Simulation summary

r²SCAN run on Ti6Si2B in P-62m finished: λep⟨(ħω)²⟩ in r²SCAN, including any correction for spin–orbit coupling = 224 meV², α²F-weighted log-average phonon energy from r2SCAN, including any correction for SOC = 28.6 meV, Jd (clean limit) = 0.00 MA/cm²